| crystal | symmetry | method | remark | result |
|---|---|---|---|---|
| AlGa3N4 | Pm-3m | DFT-PBEsol | - | conventional cell volume (8 atoms) 73.20 Å³ |
| NaTlYCl5 | C2/c | r²SCAN+rVV10 | - | volume of the conventional unit cell (Z = 4) 947.5 Å³ |
| WPd7Pt | Imm2 | DFT-PBEsol | - | unit cell volume 262.4 Å³; number of atoms in the cell 18 |
| Eu4AsS3 | I4/mmm | r²SCAN+rVV10 | - | unit cell volume (Z = 2) 408.5 Å³ |
| YPt2 | Fd-3m | DFT (r2SCAN) | - | cell volume (Z = 8) 447.2 Å³ |
| Ta5Fe | P4/mmm | MACE-MPA-0 (machine-learned potential) | - | conventional cell volume 102.1 Å³; number of atoms in the cell 6 |
| Cr3FeB2 | Fmm2 | DFT-PBEsol | - | unit cell volume 213.3 Å³; number of formula units Z 4; volume per atom 8.887 Å³ |
| rhombohedral CsGeBr3 | - | HSE06+D3 | - | unit-cell volume (hexagonal axes) 511.1 Å³; number of atoms in the cell 15 |
| Mn2Cu | I4/mmm | DFT (r2SCAN) | - | volume of the conventional unit cell 80.22 Å³; number of atoms in the cell 6 |
| full-Heusler Mn2VAl | - | OFR2 | - | unit cell volume 193.9 Å³; number of formula units Z 4 |
| W2Mo | Fmmm | r²SCAN+SOC | - | volume of the unit cell 189.9 Å³; number of atoms in the cell 12 |
| La2GeBr2 | P-3m1 | DFT-PBE | - | unit cell volume (5 atoms) 184.2 Å³ |
| BaAu2SiSe2Te2 | C2 | DFT (LDA) | doubtful: it relaxed to a cell whose proportions differ from the given one's by over 8% | cell volume V 443.7 Å³; number of formula units Z 2 |
| AgCu2Sn | P21/m | DFT (LDA) | - | unit cell volume (Z = 2) 118.3 Å³ |
| Na2GdO2(O2) | Pmmm | DFT (r2SCAN) | - | volume of the conventional unit cell 101.1 Å³; number of formula units Z 1; volume per atom 14.45 Å³ |
| KCu3S2 | C2/m | BEEF-vdW | - | unit cell volume (Z = 4) 453.8 Å³; volume per atom 18.91 Å³ |
| Ag2HgGeSeS3 | Cm | r²SCAN+rVV10 | - | unit cell volume 373.6 Å³; number of atoms in the cell 16 |
| Sc7In2N7 | I4/mmm | DFT-PBEsol | - | unit cell volume (32 atoms) 418.6 Å³; volume per atom 13.08 Å³ |
| RuNiSi2 | P21 | vdW-DF-cx | - | cell volume (8 atoms) 97.60 Å³ |
| Rh3Ge | Pm-3m | DFT-PBE | - | cell volume V 57.21 Å³; number of atoms in the cell 4; volume per atom 14.30 Å³ |
| Al2NAs | P3m1 | MACE-MPA-0 (machine-learned potential) | - | volume of the conventional unit cell (Z = 1) 64.00 Å³ |
| Cu4Ge2SeS5 | P1 | HSE12s | - | volume of the unit cell (12 atoms) 231.1 Å³ |
| La2AlSbTe6 | Cm | r²SCAN+D3(BJ) | - | unit-cell volume 720.8 Å³; number of atoms in the cell 20 |
| Zr | Ibam | DFT-PBEsol | - | unit cell volume 268.3 Å³; number of atoms in the cell 12; volume per atom 22.36 Å³ |
| 2H-NbSe2 | P63/mmc | r²SCAN+D3(BJ) | - | unit cell volume (Z = 2) 133.8 Å³ |
| RbLaV2O6 | Fm-3m | DFT-PBEsol | - | conventional cell volume (Z = 4) 450.9 Å³ |
| K4Si23 clathrate | - | SCAN | - | unit-cell volume (54 atoms) 1078 Å³; volume per atom 19.96 Å³ |
| Li3MoO5 | R-3m | r²SCAN+rVV10 | - | cell volume V (hexagonal axes) 626.4 Å³; number of atoms in the cell 54 |
| triclinic Mg2B2O5 | - | hybrid DFT (HSE06) | - | volume of the conventional unit cell (Z = 2) 171.4 Å³; volume per atom 9.520 Å³ |
| MoPd2 | Immm | r²SCAN+rVV10 | - | unit cell volume (Z = 2) 87.90 Å³ |
| BNH5F | Cmc21 | r²SCAN+D3(BJ) | doubtful: two programs disagree under rev-vdW-DF2 | conventional cell volume 248.2 Å³; number of atoms in the cell 32 |
| LaY2Co9 | R-3m | DFT (r2SCAN) | - | conventional cell volume (hexagonal axes) 544.3 Å³; number of atoms in the cell 36; volume per atom 15.12 Å³ |